Simulation summary

At the r2SCAN meta-GGA level, CsAu2TaTe4 (cesium gold tantalum telluride) (space group P2) shows a magnetic moment of 0.00 μB/formula unit. According to HSE06 hybrid DFT, SiBrCl2 (space group C2/m) has a net moment of 0.00 μB/formula unit.